HSE06 (on a learned potential's structures, which DFT didn't relax again where its forces were small, with any size correction from that potential's own relaxations, and in HSE06's lattice) run on tetragonal BaTiO3 (P4mm) finished: HSE06 diffusion barrier for interstitial copper along the most favourable path = 1.121 eV